Calculated properties

Task: estimate the DFT (r2SCAN) result for B$_3$Mg$_2$Rh$_5$ (P4/mbm).
Answer: Rh 4d PDOS per atom integrated over occupied states 8.3, occupied Rh 4d band centre relative to E$_F$ -3.08 eV, B 2p PDOS per atom integrated over occupied states 2.5 and occupied B 2p band centre relative to E$_F$ -4.46 eV

Q: What does r²SCAN+rVV10 give for HfI2Br2 (P2/c)?
A: The Hf 5d PDOS per atom integrated over occupied states is 2.6, the I 5p PDOS per atom integrated over occupied states is 5.2, the occupied I 5p band centre relative to the VBM is -1.89 eV, the Br 4p PDOS per atom integrated over occupied states is 5.3 and the occupied Br 4p band centre relative to the VBM is -2.10 eV.

Task: estimate the DFT (r2SCAN) result for Ba$_2$Ga$_4$MgSn$_3$ (P$\bar{4}$m2).
Answer: Ba 5p PDOS per atom integrated over occupied states 6.0, occupied Ba 5p band centre relative to E$_F$ -14.32 eV, Ga 4s PDOS per atom integrated over occupied states 1.4, occupied Ga 4s band centre relative to E$_F$ -6.24 eV, Ga 4p PDOS per atom integrated over occupied states 2.5 and occupied Ga 4p band centre relative to E$_F$ -3.04 eV

Q: What does DFT (r2SCAN) give for Ir$_2$SiTa (Cmcm)?
A: The Ir 5d PDOS per atom integrated over occupied states is 8.0, the occupied Ir 5d band centre relative to E$_F$ is -3.83 eV, the Ta 5d PDOS per atom integrated over occupied states is 3.9, the occupied Ta 5d band centre relative to E$_F$ is -3.36 eV, the Si 3p PDOS per atom integrated over occupied states is 2.9 and the occupied Si 3p band centre relative to E$_F$ is -5.48 eV.

Q: What does DFT (r2SCAN) give for AuCaO$_6$Pt$_2$ (Cmmm)?
A: The Pt 5d PDOS per atom integrated over occupied states is 7.8, the occupied Pt 5d band centre relative to E$_F$ is -4.48 eV, the Au 5d PDOS per atom integrated over occupied states is 8.9, the occupied Au 5d band centre relative to E$_F$ is -5.55 eV, the O 2p PDOS per atom integrated over occupied states is 5.0 and the occupied O 2p band centre relative to E$_F$ is -5.15 eV.

Task: estimate the DFT (r2SCAN) result for F$_{10}$K$_4$ORu$_2$ (I4/mmm).
Answer: K 3p PDOS per atom integrated over occupied states 6.0, occupied K 3p band centre relative to the VBM -12.37 eV, Ru 4d PDOS per atom integrated over occupied states 5.8, occupied Ru 4d band centre relative to the VBM -3.25 eV, O 2p PDOS per atom integrated over occupied states 4.5 and occupied O 2p band centre relative to the VBM -6.48 eV

Task: estimate the DFT (r2SCAN) result for CsCuF6 (R-3m).
Answer: Cs 5p PDOS per atom integrated over occupied states 5.9, occupied Cs 5p band centre relative to the VBM -3.40 eV, Cu 3d PDOS per atom integrated over occupied states 8.4, occupied Cu 3d band centre relative to the VBM -5.05 eV, F 2p PDOS per atom integrated over occupied states 5.5 and occupied F 2p band centre relative to the VBM -1.43 eV

Task: estimate the DFT (r2SCAN) result for Sc6HfAl (P4/mmm).
Answer: Sc 3d PDOS per atom integrated over occupied states 1.8, occupied Sc 3d band centre relative to E$_F$ -1.01 eV, Hf 5d PDOS per atom integrated over occupied states 3.2, occupied Hf 5d band centre relative to E$_F$ -0.98 eV, Al 3p PDOS per atom integrated over occupied states 2.8 and occupied Al 3p band centre relative to E$_F$ -1.84 eV

Q: What does DFT (r2SCAN) give for CaHfKO$_6$Sb (F$\bar{4}$3m)?
A: The Sb 5p PDOS per atom integrated over occupied states is 1.0, the occupied Sb 5p band centre relative to the VBM is -4.76 eV, the O 2p PDOS per atom integrated over occupied states is 5.1 and the occupied O 2p band centre relative to the VBM is -2.15 eV.

Task: estimate the DFT (r2SCAN) result for CaGe$_3$Ni$_5$ (P4/mbm).
Answer: Ni 3d PDOS per atom integrated over occupied states 8.9, occupied Ni 3d band centre relative to E$_F$ -2.08 eV, Ge 4s PDOS per atom integrated over occupied states 1.5, occupied Ge 4s band centre relative to E$_F$ -9.50 eV, Ge 4p PDOS per atom integrated over occupied states 3.3 and occupied Ge 4p band centre relative to E$_F$ -3.87 eV

Q: What does DFT (r2SCAN) give for Co$_4$YZn (F$\bar{4}$3m)?
A: The Y 4d PDOS per atom integrated over occupied states is 2.8, the occupied Y 4d band centre relative to E$_F$ is -2.78 eV, the Co 3d PDOS per atom integrated over occupied states is 7.8, the occupied Co 3d band centre relative to E$_F$ is -2.63 eV, the Zn 3d PDOS per atom integrated over occupied states is 10 and the occupied Zn 3d band centre relative to E$_F$ is -7.39 eV.

Task: estimate the r²SCAN+rVV10 result for anti-Th3P4-type Bi$_3$La$_4$.
Answer: La 5d PDOS per atom integrated over occupied states 2.1, occupied La 5d band centre relative to E$_F$ -2.06 eV, La 4f PDOS per atom integrated over occupied states 0.1, occupied La 4f band centre relative to E$_F$ -1.65 eV, Bi 6s PDOS per atom integrated over occupied states 1.6 and occupied Bi 6s band centre relative to E$_F$ -10.96 eV